Crystal; Symmetry; Theory; Result
Sc2CoZn; Fm-3m; r2SCAN+SOC; "orbital moments (spins along a, Sc) -0.004 μB; orbital moments (spins along a, Co) 0.052 μB"
CrSbSe2; No. 166; r2SCAN+SOC; orbital moments (spins along a, Se) 0.003 μB
AlVZr2; No. 123; r2SCAN+SOC; "orbital moments (spins along c, V) -0.038 μB; orbital moments (spins along a, V) -0.035 μB"
CuPt2Ni5; No. 139; r2SCAN+SOC; "orbital moments (spins along c, Cu) 0.005 μB; orbital moments (spins along [110], Cu) 0.005 μB"
V2TaMnO8; No. 65; r2SCAN+SOC; "orbital moments (spins along c, Mn) -0.015 μB; orbital moments (spins along c, Ta) -0.004 μB; orbital moments (spins along c, V) -0.019 μB; orbital moments (spins along a, Mn) -0.015 μB; orbital moments (spins along a, Ta) -0.004 μB; orbital moments (spins along a, V) -0.023 μB"
AgNi2CoN; No. 123; r2SCAN+SOC; "orbital moments (spins along c, Co) 0.125 μB; orbital moments (spins along c, Ni) 0.041 μB; orbital moments (spins along c, Ag) -0.002 μB; orbital moments (spins along c, N) -0.001 μB; orbital moments (spins along a, Co) 0.041 μB; orbital moments (spins along a, Ni) 0.031 μB"
Mn3Fe; Immm; r2SCAN+SOC; orbital moments (spins along b, Fe) 0.028 μB
Zn2IrMn; No. 139; r2SCAN+SOC; orbital moments (spins along a, Zn) -0.001 μB
Mn2La2C2N; No. 12; r2SCAN+SOC; orbital moments (spins along [0.46 0 1], C) -0.002 μB
RuFeSr2O6; No. 225; r2SCAN+SOC; "orbital moments (spins along [1 1 −1], O) 0.003 μB; orbital moments (spins along [1 −1 0], O) 0.003 μB"
Pt2PdNi6Ca3; No. 166; r2SCAN+SOC; "orbital moments (spins along c, Ni) 0.039 μB; orbital moments (spins along c, Pd) 0.006 μB; orbital moments (spins along c, Pt) 0.033 μB; orbital moments (spins along a, Pd) 0.006 μB"
CuMnBaAs2; No. 119; r2SCAN+SOC; orbital moments (spins along c, As) 0.003 μB
Ga2ZnMn3; No. 123; r2SCAN+SOC; "orbital moments (spins along c, Zn) -0.001 μB; orbital moments (spins along a, Zn) -0.002 μB"
TiTe; No. 194; r2SCAN+SOC; orbital moments (spins along c, Ti) -0.029 μB
HfFePt2; I4/mmm; r2SCAN+SOC; "orbital moments (spins along c, Hf) -0.013 μB; orbital moments (spins along c, Fe) 0.063 μB; orbital moments (spins along a, Pt) 0.028 μB"
Nb6MoCo; I4/mmm; r2SCAN+SOC; "orbital moments (spins along c, Mo) -0.002 μB; orbital moments (spins along c, Co) 0.065 μB; orbital moments (spins along a, Mo) -0.002 μB; orbital moments (spins along a, Co) 0.066 μB"